Computed values

At the GGA-PBEsol level, orthorhombic lanthanum nickel oxide La2NiO4 (space group Fmmm) shows a unit cell volume of 363.3 Å³ and a number of atoms in the cell of 28. At the HSE level, monoclinic Al2SeS2 (space group C2/m) shows a conventional cell volume of 395.4 Å³ and a number of atoms in the cell of 20. According to r²SCAN, trigonal KNaSbH (space group P3m1) has a unit cell volume (4 atoms) of 117.0 Å³. At the GGA-PBE level, Sm3Fe6Ga2 (space group Im-3m) shows a unit cell volume (44 atoms) of 744.5 Å³. At the r²SCAN level, cubic lanthanum cobalt antimonide La12Co6Sb (space group Im-3) shows a unit cell volume (38 atoms) of 1062 Å³ and a volume per atom of 27.94 Å³. According to GGA-PBEsol, tetragonal Ta-W-Mo compound TaWMo (space group I4mm) has a conventional cell volume (6 atoms) of 96.72 Å³. According to r²SCAN+rVV10, triclinic indium selenide InSe3 (space group P1) has a cell volume V of 231.2 Å³ and a number of formula units Z of 2. At the GGA-PBE level, orthorhombic V-Re-Sn compound VRe2Sn (space group Ama2) shows a unit cell volume of 257.7 Å³ and a number of formula units Z of 4. At the PBE+U level, monoclinic Sb2VMoO8 (space group Pc) shows a unit-cell volume (24 atoms) of 311.8 Å³ and a volume per atom of 12.99 Å³. At the PBE+D3(BJ) level, cubic CaF2 shows a unit-cell volume (12 atoms) of 163.4 Å³. According to r²SCAN+rVV10, orthorhombic Mg2Si3Te6S2 (space group Fmm2) has a volume of the unit cell of 1771 Å³ and a number of atoms in the cell of 52. According to r²SCAN+rVV10, monoclinic nickel niobium sulfide NiNb2S6 (space group C2/m) has a unit-cell volume of 341.6 Å³ and a number of formula units Z of 2. According to GGA-PBE, tetragonal vanadium niobium molybdenum oxide VNbMo2O10 (space group P4mm) has a unit cell volume (Z = 1) of 204.3 Å³ and a volume per atom of 14.59 Å³. At the PET-OMat-S (machine-learned potential) level, L12 ScGa3 (space group Pm-3m) shows a unit cell volume of 70.12 Å³ and a number of atoms in the cell of 4. At the r²SCAN level, lanarkite (Pb2O(SO4)) shows a cell volume (Z = 4) of 503.0 Å³ and a volume per atom of 15.72 Å³. At the r²SCAN level, RbCuUS3 (space group Cmcm) shows a conventional cell volume of 606.5 Å³ and a number of formula units Z of 4. According to HSE, monoclinic Cu2HgSnSeS2Te (space group Cm) has a unit-cell volume of 392.2 Å³ and a number of formula units Z of 2. According to GGA-PBEsol, rhombohedral B3AlAsSb3 (space group R3m) has a volume of the unit cell (hexagonal axes, Z = 3) of 457.8 Å³. At the rVV10 level, GaB3N2Sb2 (space group Pmm2) shows a volume of the conventional unit cell of 127.8 Å³ and a number of atoms in the cell of 8. At the DFT-LDA level, fluorite-type BaBr2 shows a volume of the unit cell of 423.9 Å³, a number of formula units Z of 4 and a volume per atom of 35.33 Å³. According to PET-OMAD-S (machine-learned potential), LuBiO3 (space group R-3) has a cell volume (hexagonal axes, Z = 6) of 445.1 Å³ and a volume per atom of 14.84 Å³. At the r²SCAN level, tetragonal HfSiC2 (space group P-4m2) shows a unit-cell volume of 52.19 Å³, a number of formula units Z of 1 and a volume per atom of 13.05 Å³. At the r²SCANh level, monoclinic CaLaMgTaO6 (space group Pc) shows a cell volume of 245.2 Å³ and a number of atoms in the cell of 20. At the r²SCAN+rVV10 level, monoclinic calcium niobium oxide Ca2Nb2O7 (space group C2/m) shows a unit cell volume (22 atoms) of 347.9 Å³. At the r²SCAN+D3(BJ)+SOC level, monoclinic S2As2O9 (space group P21/c) shows a cell volume V (Z = 4) of 718.1 Å³. At the optB86b-vdW level, rhombohedral tin tantalum selenide SnTa2Se4 (space group R-3m) shows a unit cell volume (hexagonal axes, Z = 3) of 475.6 Å³ and a volume per atom of 22.65 Å³. At the r²SCAN level, Zr2RuZn (space group P4/mmm) shows a cell volume V of 71.44 Å³ and a number of formula units Z of 1. According to LAK, RuSe2 (space group P42/mnm) has a volume of the unit cell of 128.1 Å³ and a number of formula units Z of 2. According to r²SCAN, tetragonal Mn-Os-Pt-Zn compound Mn2OsPt3Zn2 (space group P4/mmm) has a cell volume V of 112.6 Å³, a number of atoms in the cell of 8 and a volume per atom of 14.08 Å³. According to HSE, Pb3Zn2SeTe4 (space group R3m) has a conventional cell volume (hexagonal axes, Z = 3) of 1116 Å³ and a volume per atom of 37.21 Å³. According to r²SCAN, Ag3ZrTe4 (space group P-43m) has a cell volume (8 atoms) of 267.1 Å³. According to PET-MAD-S 1.6 (machine-learned potential), CaAuZn2Ga (space group Fmm2) has a unit cell volume of 390.3 Å³ and a number of atoms in the cell of 20.